We ran r2SCAN on Al₂Mg₂Ca (I4/mmm, tetragonal) and found that its worst-axis resistivity scaling figure of merit ρ0 × λ is 26.5 ×10⁻¹⁶ Ω m².